Calculated properties

Compound  Space group  Case  Method  Remark  Result  observed
3R-molybdenum disulphide  -  neutral V$_\text{Mo}$, Mo-rich  r²SCAN+rVV10  -  defect formation energy 7.3 eV  -
tetragonal IrLa$_{2}$Pt$_{3}$Si$_{4}$  P$\bar{4}$m2, No. 115  -  r²SCAN  -  ρλ figure of merit along the worst transport axis 38.7 ×10⁻¹⁶ Ω m²  -
hexagonal AuInYb  P$\bar{6}$2m, No. 189  dilute solid solution of aluminum  r²SCAN  it replaces In; with a chemical potential of -0.51 eV for the replaced atom  solution energy referenced to the solute's elemental chemical potential -0.41 eV  -
hexagonal molybdenum diarsenide (MoAs$_{2}$)  P6$_{3}$/mmc, No. 194  -  MACE-MPA-0 (machine-learned potential)  doubtful: it relaxed to a cell whose proportions differ from the given one's by over 8%  lowest optical phonon frequency at Γ (imaginary shown as negative) 23.99 1/cm  -
orthorhombic Cu$_{3}$GaLa$_{2}$  Imm2, No. 44  -  r²SCAN  -  V$_{zz}$(Ga) 8.64 ×10²¹ V/m²; quadrupole asymmetry parameter for gallium 0.45; absolute value of the nuclear quadrupole coupling constant of gallium 35.7 MHz; highest zero-field quadrupole resonance frequency of the Ga nuclei 18.5 MHz  -
cubic PbSe$_{4}$Zn$_{3}$  Pm$\bar{3}$m, No. 221  -  r²SCAN+SOC  -  E$_{form}$ -0.4 eV/atom  -
trigonal RhSn$_{4}$  P3$_{1}$21, No. 152  -  r²SCAN  -  mean Bader effective charge Q$_{B}$ of Rh -0.89 e; mean Bader effective charge Q$_{B}$ of Sn 0.22 e  -
tetragonal Ca$_{2}$F$_{8}$Zr  I$\bar{4}$2m, No. 121  -  r²SCAN  -  powder d$_{eff}$ 0.04 pm/V; maximum SHG coefficient d for parallel pump and harmonic polarizations 0.06 pm/V; Miller's delta 0.021 pm/V  -
rhombohedral ordered Hg$_{0.4}$Zn$_{0.6}$S$_{0.4}$Te$_{0.6}$  R3m, No. 160  ε$_{biax}$ = +0.5% in the (10$\bar{1}$0) plane  GGA-PBEsol  without LO-TO splitting  top zone-centre optical mode 311 1/cm  -
orthorhombic Ca$_{3}$Fe$_{2}$N$_{4}$  Imm2, No. 44  -  r²SCAN  -  ΔE$_{hull}$ 88 meV atom⁻¹; crystal binding energy relative to isolated atoms 4.58 eV/atom; theoretical density 3.27 g/cc  -
InP  -  Ca migration by the interstitial mechanism, zinc-blende, charge +2  RPA+ on r²SCAN's orbitals  -  E$_{m}$ (3D) 1.35 eV  -
orthorhombic BiLi$_{3}$Se$_{4}$  Cmmm, No. 65  -  LDA  -  V/N 20 Å3/atom  -
YThMn4Ge4  P4/mmm  -  r²SCAN  -  V/N 18 Å3/atom  -
CdHgZn4S6  P3m1  neutral H interstitial, 36-atom cell, from the pure elements  MACE-MPA-0+D3(BJ) (machine-learned potential)  -  defect formation energy 0.9 eV  -
orthorhombic O$_{3}$VZn(001) slab  Pnma, No. 62  film thickness 5.0 Å  HSEsol  -  net magnetic moment μ 0.2 μB/atom  -
monoclinic F$_{5}$FeMg  P2$_{1}$/c, No. 14  -  r²SCAN+U  -  a-axis hole effective mass 11 m_e; hole effective mass along [010] 15 m_e  -
tetragonal Au$_{2}$MgRh  P4/mmm, No. 123  -  r²SCAN  -  abs. cross section per particle volume (small sphere in water, 400–700 nm) 18 μm²/μm³; abs. cross section per particle volume (small sphere in water, 700–1350 nm) 5.4 μm²/μm³  -
cubic tetrachlorosilane (SiCl$_{4}$)  I$\bar{4}$3m, No. 217  -  HSE06+D3  -  theoretical density 1.540 g/cc; average nearest-neighbour interatomic distance 2.016 Å  SiCl4 (phase not stated): density = 1.9 g/cm³ (176 K, solid)
orthorhombic B$_{2}$FeY  Pnma, No. 62  -  r²SCAN + SOC  -  orbital magnetic moment of iron with spins along c 0.037 Bohr magnetons  -
cubic Ba$_{2}$Pb  Fm$\bar{3}$m, No. 225  -  HSE  -  net magnetic moment μ 0.0 μB/atom  -
antiperovskite Y₃SnC  -  -  r²SCAN  -  density of states at the Fermi level 0.44 per eV per atom  -
orthorhombic Au$_{3}$Mg$_{2}$Pd$_{3}$  Pmmm, No. 47  -  r²SCAN  -  ρλ figure of merit along the worst transport axis 20.8 ×10⁻¹⁶ Ω m²  -
Au6Ga2Sb  C2/m  -  r²SCAN  -  abs. cross section per particle volume (small sphere in water, 400–700 nm) 13 μm²/μm³; abs. cross section per particle volume (small sphere in water, 700–1350 nm) 2.3 μm²/μm³  -
orthorhombic AlBiGa$_{2}$N$_{4}$  Aem2, No. 39  -  GGA-PBEsol  doubtful: it relaxed to a cell whose proportions differ from the given one's by over 8%  V/N 13 Å3/atom  -
orthorhombic HgSeTe$_{2}$Zn$_{2}$  Cmc2$_{1}$, No. 36  -  an optimally tuned hybrid (PBE-based)  -  tuned percentage of short-range HF exchange 32.4 %; position variance ⟨r²⟩ − ⟨r⟩² of the tuning Wannier function 3.93 Å²  -
orthorhombic FeLa$_{2}$Mg$_{4}$Pt  Amm2, No. 38  -  r²SCAN  -  V/N 24 Å3/atom  -
Ba2(TeO2)(TeO3)  Pm  -  r²SCAN  -  largest squared electromechanical coupling factor for thickness-shear vibration 17.2 %; maximum effective transverse piezoelectric coefficient e$_{31}$,f 0.69 C/m2; (e$_{31}$,f²/ε)_max 4.0 GPa  -
Bi2AsS2  C2/m  As vacancy, in the growth that favours it most  r²SCAN+rVV10 with HSE06 band edges  -  energy of defect formation with the Fermi level at the gap centre 1.30 eV  -
orthorhombic titanium(III) oxychloride (TiOCl)  Pmmn, No. 59  -  HSE  -  calculated minimum vertical gap between the valence and conduction bands 2.39 eV  band gap = 1.8 eV
rhombohedral AlPt$_{3}$Sc$_{2}$  R$\bar{3}$m, No. 166  -  r²SCAN+D3(BJ)  -  density of states within about 0.2 eV of the Fermi energy 0.454 states/eV per atom  -
Ba2IrNiZn6  R-3m  -2% uniaxial strain along [1-100]  GGA-PBEsol  -  density of states within about 0.2 eV of the Fermi energy 0.443 states/eV per atom; total energy per atom referenced to zero strain 1.091 meV atom⁻¹; uniaxial tensile stress (negative in compression) -0.824 GPa  -
rhombohedral Al$_{4}$Mg$_{3}$  R$\bar{3}$m, No. 166  -  r²SCAN  -  Im ε$_{inter}$ at ħω = 0.5 eV 58; Im ε$_{inter}$ at ħω = 0.75 eV 69; Im ε$_{inter}$ at ħω = 1 eV 44; Im ε$_{inter}$ at ħω = 1.25 eV 64; Im ε$_{inter}$ at ħω = 1.5 eV 69; Im ε$_{inter}$ at ħω = 2 eV 28  -